Crystal; Symmetry; Case; Method; Result
C24H34Cl4N2O4Ti; No. 2; -; r²SCAN+rVV10 shifted to the HSE06 gap; "refractive index at 589 nm (at 57° from a) 1.69; refractive index at 589 nm (at 35° from a) 1.98; refractive index at 589 nm (at 42° from b) 2.12"
CaGaAsO; P63mc; +0.75% shear strain between [0001] and [1-100]; PBEsol+D3(BJ); calculated band gap 1.57 eV
BaAu2SnSb; No. 119; -; r²SCAN+rVV10; "field gradient Vzz (Ba) 7.59 ×10²¹ V/m²; field gradient's asymmetry (Ba) 0.00; quadrupole coupling size (Ba) 43.3 MHz; highest NQR line (Ba) 21.7 MHz; field gradient Vzz (Sn) -21.5 ×10²¹ V/m²; field gradient's asymmetry (Sn) 0.00"
Zn2GaPN4; No. 82; Si_Ga; DD-RSH-CAM; "transition level above valence band (+1/0) 4.42 eV; transition level below conduction band (+1/0) 0.04 eV"